Calculated properties

Q: What does r2SCAN+rVV10 give for Ti3MoGa2 (space group P4/mmm, no. 123)?
A: The N(E) within ~0.2 eV of E_F is 0.533 states/eV per atom.

Q: What does DFT-r2SCAN give for SmLa2O4Cl (space group P4/mmm, no. 123)?
A: The N(E) within ~0.2 eV of E_F is 0.611 states/eV per atom, the spin polarisation in the vicinity of the Fermi level is 100 % and the largest local spin magnetic moment μ_spin is 4.875 μ_B.

Q: What does r2SCAN+SOC give for Cu2HgPbS4 (space group I-42m, no. 121) (at 3 GPa)?
A: The N(E) within ~0.2 eV of E_F is 0.182 states/eV per atom.

Q: What does DFT-HSE06 give for the (110) surface of AgCu3 (space group P4/mmm) (11.4 Å film) (remark: doubtful)?
A: The N(E) within ~0.2 eV of E_F is 0.259 states/eV per atom.

Task: estimate the DFT-r2SCAN result for SrAgZn (space group Imm2, no. 44).
Answer: N(E) within ~0.2 eV of E_F 0.583 states/eV per atom, Drude plasma energy ħω_p averaged over directions 4.252 eV and ⟨ρλ⟩ (orientational average) 17.44 10⁻¹⁶ Ω m²

Q: What does DFT (LDA) give for LaYAgZn (space group F-43m, no. 216)?
A: The N(E) within ~0.2 eV of E_F is 1.127 states/eV per atom and the avg. Fermi velocity v_F is 2.899 10⁵ m/s.

Q: What does DFT-PBEsol give for B27 titanium monosilicide (+0.5% biaxial strain in the (001) plane)?
A: The N(E) within ~0.2 eV of E_F is 0.297 states/eV per atom, the total energy per atom referenced to zero strain is 0.736 meV atom⁻¹ and the mean in-plane normal stress in the tension-positive convention is 1.653 GPa.

Q: What does DFT-r2SCAN give for LaAg2Pt3 (space group Cmmm) (on the lattice of LaRh2Pt3)?
A: The N(E) within ~0.2 eV of E_F is 0.399 states/eV per atom, the Drude plasma energy ħω_p averaged over directions is 4.861 eV and the ⟨ρλ⟩ (orientational average) is 14.62 10⁻¹⁶ Ω m².

Q: What does revTPSS give for TiRuRhSn (space group F-43m, no. 216)?
A: The N(E) within ~0.2 eV of E_F is 1.174 states/eV per atom and the avg. Fermi velocity v_F is 1.892 10⁵ m/s.

Q: What does DFT (LDA) give for ditungsten nitride (W2N) (space group P63/mmc, no. 194)?
A: The N(E) within ~0.2 eV of E_F is 0.642 states/eV per atom.

Q: What does HSEsol give for BaCuAgSnGe (space group C2, no. 5) (on the lattice of BaAuAgSnGe)?
A: The N(E) within ~0.2 eV of E_F is 0.318 states/eV per atom.

Q: What does WC give for Pd2Ni3GeSi3 (space group Amm2, no. 38) (+3.6% shear strain between [010] and [100])?
A: The N(E) within ~0.2 eV of E_F is 0.342 states/eV per atom.